First-principles data

Li2BaCu2P2 [R-3m] was studied in DFT-r2SCAN, where its wavelength at the reflectance minimum equals 460 nm and its reflectivity at the bottom of the spectral dip equals 30 %.
Within DFT-r2SCAN, YbSi2 [I41/amd] is found to have a wavelength at the reflectance minimum of 390 nm and a reflectivity at the bottom of the spectral dip of 42 %.
Rh2BaB2N [I4/mmm] was studied in DFT-r2SCAN, where its wavelength at the reflectance minimum equals 650 nm and its reflectivity at the bottom of the spectral dip equals 40 %.
Within DFT-r2SCAN, Rh2CoFe [P4/mmm] is found to have a wavelength at the reflectance minimum of 550 nm and a reflectivity at the bottom of the spectral dip of 56 %.